Calculations on Au₂In₂SeS₃ (space group C2) with r2SCAN meta-GGA yield a unit cell volume (16 atoms) of 408.5 Å³.
Calculations on BaGaAlTe4 (space group P4/nbm) with r2SCAN+D3(BJ)-ATM yield a unit cell volume (Z = 2) of 490.2 Å³.